First-principles data

When NbBO4 (space group I41/amd) (temperature: 300) is calculated with HSE, the largest eigenvalue of the κl tensor at 300 K (HSE06 + BTE) is 49.43 W m⁻¹ K⁻¹, the isotropic average of κl at 300 K in the absence of isotopic disorder (HSE06 Boltzmann transport calculation) is 40.71 W m⁻¹ K⁻¹, the HSE06-BTE ratio of four-phonon to total scattering for heat-conducting modes at T = 300 K is 2.5 %, the phonon mean free path at 50% cumulative lattice thermal conductivity at 300 K (BTE, HSE06) is 110.3 nm, the κL along a at 300 K (HSE06, BTE) is 36.06 W m⁻¹ K⁻¹ and the phononic thermal conductivity κph parallel to the crystallographic b axis at 300 K from the BTE at the HSE06 level is 36.06 W m⁻¹ K⁻¹. We ran r²SCAN on a PbAl2O(BO3)2(0001) slab (space group R32) and found that its surface formation energy is 0.42 J m⁻². When ZnPtF6 (space group P-31c) is calculated with r²SCAN, the n-type DOS effective mass is 4.2 mₑ, the 300 K effective density of conduction-band states NC is 2.2e+20 cm^-3, the energy separation to the next conduction band is 0.08 eV, the hole effective mass is 7.0 mₑ, the valence band DOS mass is 17 mₑ and the effective valence band density of states (300 K) is 1.7e+21 cm^-3. When Gd2Fe17N3 (space group R-3m) is calculated with r²SCAN, the modulus of rigidity is 87.3 GPa, the Young modulus is 220 GPa, the Poisson's ratio σ is 0.26, the ρ is 7.85 g cm⁻³, the modulus of hydrostatic compression is 153 GPa and the Ranganathan–Ostoja-Starzewski anisotropy index is 0.06. When Ti4NiZn (space group P4/mmm) is calculated with GGA-PBEsol, the min. optical phonon freq. at Γ (imag. as negative) is 120.3 1/cm, the phonon-induced electrical resistivity parallel to the basal plane at 300 K is 39.16 μΩ·cm, the phonon-limited resistivity along the c axis at 300 K is 78.58 μΩ·cm, the electron-phonon coupling parameter is 0.426 and the mean free path le of conduction electrons at 300 K is 3.326 nm. When ZrAuZn (space group I4mm) is calculated with GGA-PBEsol, the E_f is -0.40 eV atom⁻¹. We ran r²SCAN on Ca3Ni2In2 (space group Pbcm) and found that its PDOS(EF) of calcium 3d orbitals per eV per atom of Ca is 0.31, its PDOS(EF) of nickel 3d orbitals per eV per atom of Ni is 0.49, its PDOS(EF) of indium 5s orbitals per eV per atom of In is 0.021 and its PDOS(EF) of indium 5p orbitals per eV per atom of In is 0.88. When InUI6 (space group R-3) is calculated with HSE, the highest U on-site moment magnitude within atom-centered spheres is 2.82 μB. We ran r²SCAN on NbVW4Mo2 (space group P-4m2) and found that its main component Vzz of the EFG tensor at Nb is 0.65 ×10²¹ V/m², its asymmetry parameter of the electric field gradient at Nb is 0.00, its absolute value of the nuclear quadrupole coupling constant of niobium is 5.06 MHz, its position of the highest-frequency peak in the niobium NQR spectrum is 0.844 MHz, its main component Vzz of the EFG tensor at V is -0.36 ×10²¹ V/m² and its asymmetry parameter of the electric field gradient at V is 0.00. When KSb2 (space group C2/m) (at 300 K) is calculated with r²SCAN+rVV10, the phonon thermal conductivity (κph) is 1.1 W m⁻¹ K⁻¹, the lattice contribution to thermal conductivity in the isotopically pure limit is 1.1 W m⁻¹ K⁻¹, the κL at 100 nm grain size is 0.89 W m⁻¹ K⁻¹, the thermal diffusivity due to phonons is 0.94 mm²/s, the isochoric volumetric heat capacity is 1.16 MJ/(m³ K) and the heat-capacity-weighted mean anharmonic linewidth relative to frequency (%) is 2.8. We ran GGA-PBEsol on Hf3Co2In3 (space group P-62m) and found that its E_f is -0.35 eV atom⁻¹. When RuIr (space group P-6m2) is calculated with r²SCAN, the calculated energy gap including spin-orbit interaction is 0.00 eV. We ran r²SCAN+rVV10 with HSE06 band edges on the Ta(111)/1L GeS contact (remark: the sheet didn't stay whole; this method failed a lab check: a barrier's change between two contacts, against spectra) and found that its electron barrier height is 1.306 eV and its hole barrier height is 1.093 eV. When Rb4Re2O9 (space group P1) (gap: G0W0, wavelength: 470, thickness: 500) is calculated with an independent-particle absorption spectrum (r²SCAN, shifted to G0W0's gap), the calculated absorption onset offset E_onset − Eg is 0.09 eV, the refractive index n (λ = 470 nm) is 1.76 and the birefringence at 470 nm is 0.091. We ran PET-OMAD-S (machine-learned potential) on MgZnAl (space group P-62m) and found that its E_f is -0.06 eV atom⁻¹. We ran r²SCAN+rVV10 on Cs3SmEr2S6 (space group C2/m) and found that its E_f is -2.17 eV atom⁻¹.